Formula, Symmetry, Functional, E_form [eV atom⁻¹]
Ti₂UNa₂S₆, C2/m, DFT-r2SCAN, -1.64
TlBi2Cl7, P-1, r2SCAN+rVV10, -1.25
Sn₈TiLa₄, Pmm2, DFT-r2SCAN, -0.65
ZnPt₃Ba₃, Cmcm, DFT-r2SCAN, -0.77
Ag2TiO3, P63/mcm, r2SCAN+U, -1.74
ordered W₀.₂₅Mo₀.₇₅N, Cmm2, DFT-PBEsol, -0.46
Ca₈P₅Se, I4̄, r2SCAN+rVV10, -1.46
IrCaP, Pmc2₁, DFT-HSE06, -1.03